YSeS (space group Immm), conduction electrons
functional: HSE06+SOC
Seebeck coefficient α for a doping density of 1e+18/cm³ at 300 K: -591 μV/K
Seebeck coefficient α for a doping density of 1e+19/cm³ at 300 K: -393 μV/K
Seebeck coefficient α for a doping density of 1e+20/cm³ at 300 K: -199 μV/K
Seebeck coefficient α for a doping density of 1e+21/cm³ at 300 K: -46 μV/K

Ti$_{5}$Cr (space group Cmmm), +3% shear deformation between [001] and [010]
functional: r2SCAN meta-GGA
theoretical bandgap energy: 0.0 eV

C$_{10}$H$_{14}$FeN$_{4}$O$_{12}$ (space group P$\bar{1}$), under an applied pressure of 2 GPa
functional: DFT-LDA
magnetization M: 0.1 μ_B/atom

ordered Mo$_{0.5}$W$_{0.5}$Pt$_{2}$Si$_{3}$ (space group Pm), -1% isotropic strain within the (001) plane
functional: r2SCAN meta-GGA
theoretical bandgap energy: 0.0 eV